When vanadium replacing sulfur in GaS [No. 166] (dopant: V, 7.14%) is calculated with B1WC, the calculated ε(lowest unoccupied) − ε(highest occupied) is 0.970 eV, the total magnetic moment per cell is 1 μ_B and the maximum atom-resolved spin moment is 1.896 μ_B.
We ran PET-OMat-S (machine-learned potential) on LuPtP [No. 187] and found that its atomic volume is 18.3 Å³/atom.
When Ba3Ca(CN2)N2 [No. 62] is calculated with r2SCAN shifted to the HSE06 gap, the static refractive index n(0) is 2.25, the optical permittivity ε_opt is 5.07, the optical constant n at 589 nm is 2.45, the long-wavelength Δn is 0.152, the optical anisotropy Δn (589 nm) is 0.147 and the direct absorption onset at α = 1 μm⁻¹ is 2.45 eV.
When BaMnGe [No. 129] is calculated with r2SCAN meta-GGA, the single-axis rms displacement u_rms (Ba, 0 K) is 0.041 Å, the single-axis rms displacement u_rms (Mn, 0 K) is 0.049 Å and the single-axis rms displacement u_rms (Ge, 0 K) is 0.045 Å.
When B19 VPt [No. 51] (T/K = 300) is calculated with r2SCAN meta-GGA, the wavenumber below which vibrational modes carry 50% of the heat current is 82 cm^-1 and the wavenumber below which vibrational modes carry 90% of the heat current is 177 cm^-1.
We ran HSE06 hybrid DFT on W3Co2Al3 [No. 189] and found that its atomic volume is 14.1 Å³/atom.
When BiPdSbO6 [No. 163] is calculated with r2SCAN meta-GGA, the m*_DOS (electrons) is 7.1 m_e, the conduction band effective density of states Nc at 300 K is 4.7e+20 cm^-3, the energy separation between the two lowest conduction bands is 0.14 eV, the hole effective mass mp* is 2.0 m_e, the m*_DOS,h is 6.9 m_e and the 300 K effective density of valence-band states NV is 4.5e+20 cm^-3.
We ran r2SCAN meta-GGA on Tb2SnS5 [No. 55] (T/K = 600) and found that its wavenumber below which vibrational modes carry 50% of the heat current is 50 cm^-1 and its wavenumber below which vibrational modes carry 90% of the heat current is 147 cm^-1.
When the (001) surface of UTcC2 [Pnma] (16.4 Å film) is calculated with r2SCAN meta-GGA, the E_surf is 2.71 J/m².
We ran r2SCAN meta-GGA on Sr(AsF6)2 [No. 122] (remark: signs depend on the cell's orientation) and found that its second-harmonic generation coefficient d14 is 0.01 pm/V.
When C12H15N5O8 [No. 2] is calculated with r2SCAN+rVV10, the CBM effective mass is 4.80 m_e.
When AgAlSeTe [No. 24] is calculated with DFT (PBEsol) (remark: without LO-TO splitting), the highest phonon wavenumber at q = 0 (without LO–TO splitting) is 339 cm^-1.